{"compound": "PtAuSb4", "space_group": "P21/c", "method": "DFT (r2SCAN)", "ħω_p [eV]": 4.01, "rms Fermi velocity ⟨v_F²⟩^(1/2) [×10⁵ m/s]": 5.96, "electrical resistivity times electron MFP [×10⁻¹⁶ Ω m²]": 19.3, "plasma frequency along the direction where it is lowest [eV]": 3.90, "largest principal value of ω_p [eV]": 4.09, "resistivity × MFP along the best axis [×10⁻¹⁶ Ω m²]": 18.6}